[r2SCAN] Ir2HfGa (space group P4/mmm): reflectance (450 nm) = 47 %, reflectance (550 nm) = 44 %, reflectance (633 nm) = 46 %, reflectance (650 nm) = 46 %
[r2SCAN] CaNiBN (space group P4/nmm): reflectance (450 nm) = 36 %, reflectance (550 nm) = 45 %, reflectance (633 nm) = 47 %, reflectance (650 nm) = 46 %
[r2SCAN] La5Pt4Au (space group Immm): reflectance (450 nm) = 21 %, reflectance (550 nm) = 87 %, reflectance (633 nm) = 78 %, reflectance (650 nm) = 75 %
[r2SCAN] YCu2Al4 (space group Pnma): reflectance (450 nm) = 61 %, reflectance (550 nm) = 57 %, reflectance (633 nm) = 55 %, reflectance (650 nm) = 55 %
[r2SCAN] GdMg2Ag (space group Fm-3m): reflectance (450 nm) = 54 %, reflectance (550 nm) = 48 %, reflectance (633 nm) = 48 %, reflectance (650 nm) = 48 %
[r2SCAN] Cu4In3Sn (space group Pmm2): reflectance (450 nm) = 75 %, reflectance (550 nm) = 75 %, reflectance (633 nm) = 73 %, reflectance (650 nm) = 73 %
[r2SCAN] MoNiGa (space group Imma): reflectance (450 nm) = 56 %, reflectance (550 nm) = 58 %, reflectance (633 nm) = 60 %, reflectance (650 nm) = 60 %
[r2SCAN] La2HfPt3Ge4 (space group P-4m2): reflectance (450 nm) = 47 %, reflectance (550 nm) = 47 %, reflectance (633 nm) = 52 %, reflectance (650 nm) = 53 %